La4PdNiO8 [C2/m]
functional: DFT-PBE
remark: not the ground state
cell volume V (28 atoms): 421.8 Å³

Rh2CuAl3 [P-3m1]
functional: DFT (LDA)
cell volume V (Z = 1): 77.33 Å³
volume per atom: 12.89 Å³

BaPt2In3 [P6/mmm]
functional: DFT-r2SCAN
cell volume V (6 atoms): 144.8 Å³

B3PSb2 [P3m1]
functional: PET-OMat-S (machine-learned potential)
cell volume V: 96.76 Å³
number of atoms in the cell: 6
volume per atom: 16.13 Å³

Pd5Sb3 [C2/c]
functional: DFT-r2SCAN
cell volume V (Z = 4): 585.6 Å³

MgIr8 [I4/mmm]
functional: DFT-PBEsol
cell volume V (Z = 2): 255.9 Å³
volume per atom: 14.21 Å³

platinum sesquisulfide [R-3m]
functional: r²SCAN+rVV10
cell volume V (hexagonal axes, Z = 6): 540.3 Å³

Y5Zn2Bi [I4/mcm]
functional: DFT-r2SCAN
cell volume V (32 atoms): 859.2 Å³

Hf3ZrSe8 [C2/m]
functional: PET-MAD-S 1.6 (machine-learned potential)
cell volume V: 606.6 Å³
number of formula units Z: 2

cubic antiperovskite K3OI
functional: PBEsol+D3(BJ)
cell volume V (Z = 1): 136.6 Å³

W2NbRu2Cu [P4mm]
functional: DFT-HSE06
cell volume V: 88.39 Å³
number of atoms in the cell: 6

CaFe2Pt [Cmcm]
functional: DFT-r2SCAN
cell volume V (16 atoms): 289.4 Å³
volume per atom: 18.09 Å³

Pd48BeP15 [Cm]
functional: DFT-r2SCAN
cell volume V: 1862 Å³
number of formula units Z: 2

tin thiohypodiphosphate [R-3]
functional: HSE06+D3
cell volume V (hexagonal axes): 687.6 Å³
number of atoms in the cell: 30

Hf2TiTe6 [C2/m]
functional: r²SCAN+D3(BJ)
cell volume V: 547.6 Å³
number of atoms in the cell: 18

HfScAu8Zn2 [P-1]
functional: optPBE-vdW
cell volume V: 217.9 Å³
number of formula units Z: 1